Simulation summary

[r2SCAN meta-GGA] AsCo₃P₂Sc₆ (C2, No. 5): cell volume (Z = 2) = 401.6 Å³
[r2SCAN+rVV10] Cu₄Nb₅Rb₁₁Te₂₀ (P1, No. 1): volume of the unit cell (40 atoms) = 1527 Å³
[r2SCAN meta-GGA] BaPt₂Y (Pmmn, No. 59): unit-cell volume (8 atoms) = 208.7 Å³
[r2SCAN meta-GGA] AsBa₂OPZn₂ (Cm, No. 8): volume of the conventional unit cell = 310.1 Å³, number of formula units Z = 2
[r2SCAN+rVV10] CdCo₂NbP₃ (Amm2, No. 38): conventional cell volume = 1998 Å³, number of atoms in the cell = 140
[PET-OMAD-S (machine-learned potential)] CuPt-ordered AsGa₂Sb: unit cell volume (hexagonal axes, 12 atoms) = 307.0 Å³, volume per atom = 25.58 Å³
[r2SCAN meta-GGA] chalcopyrite CuGaS₂: volume of the conventional unit cell = 297.4 Å³, number of atoms in the cell = 16
[r2SCAN meta-GGA] LiSr2Mg2AlN4 (P21/c): unit cell volume = 543.2 Å³, number of formula units Z = 4
[r2SCAN+rVV10] Ca2Lu2O5 (R-3m): unit cell volume (hexagonal axes, 54 atoms) = 718.2 Å³, volume per atom = 13.30 Å³
[SevenNet-l3i5 (machine-learned potential)] Mg3Hf2ZrO9 (Cmmm): volume of the conventional unit cell = 418.1 Å³, number of atoms in the cell = 30
[HSEsol] Cu₂LuS₄Sc (P3m1, No. 156): volume of the conventional unit cell (8 atoms) = 148.0 Å³
[GGA-PBEsol] Li₃S₄Sb (I4̄3m, No. 217): unit cell volume (Z = 2) = 306.0 Å³
[r2SCAN+rVV10] ILi (I4/mmm, No. 139): unit-cell volume (Z = 4) = 251.0 Å³
[PET-OMATPES (a learned potential that was trained on r2SCAN), at its own relaxed structure and not DFT's] zinc-blende GaSb: unit-cell volume (Z = 4) = 230.3 Å³, volume per atom = 28.79 Å³
[r2SCAN meta-GGA] Cu₅S₄ (I4̄2m, No. 121): unit cell volume = 294.3 Å³, number of atoms in the cell = 18
[PET-OMat-S (machine-learned potential)] F₃O₃Rb₃W (R3, No. 146): unit cell volume (hexagonal axes, 30 atoms) = 604.4 Å³, volume per atom = 20.15 Å³